Compound; Space group; Theory; Remark; Net moment per formula unit [μB]
Li6GeTe; I41/amd; r2SCAN+rVV10; -; 0.00
TiYGe; I4/mmm, no. 139; DFT (r2SCAN); -; 1.84
La2Li2Si3; Cmcm, no. 63; DFT (r2SCAN); -; 0.00
Gd2CaO4; Fd-3m, no. 227; DFT (r2SCAN); -; 0.00
Ba2CuAlS4; I-4; hybrid DFT (HSE06); -; 0.00
K4H4O; Cm, no. 8; rev-vdW-DF2; -; 0.00
Ge2ClF3; P-3m1; r2SCAN+rVV10; -; 0.00
VCuF4; P1, no. 1; r2SCAN+U; -; 1.58
AgCo3TaTi; R3m, no. 160; DFT (r2SCAN); another spin order may be lower; 6.21
GaOCl; Pca21, no. 29; r2SCAN+rVV10; -; 0.00
Be16Mg7N15; C2/m, no. 12; SCAN; -; 0.00
YMn2Si2; Fmmm; r2SCAN+SOC; another spin order may be lower; 4.49
IrMo3Ta4; Im-3m, no. 229; DFT (r2SCAN); -; 0.00
Co6Mn5Si; Immm, no. 71; DFT (r2SCAN); -; 21.0
U2CP; P63/mmc, no. 194; DFT (r2SCAN); -; 0.00
Rh2Si; Fm-3m, no. 225; DFT-PBE; -; 0.00